cesium holmium thulium telluride Cs3Ho2TmTe6 (C2/m, monoclinic) by r²SCAN+rVV10 (remark: 4f levels left out) -> distance to the convex hull 1 meV atom⁻¹, ρ 6.03 g/cm^3, formation energy with SOC -1.632 eV per atom
RbKCo2Cl8 (P-1) by r²SCAN+U+rVV10 -> distance to the convex hull 84 meV atom⁻¹, ρ 2.55 g/cm^3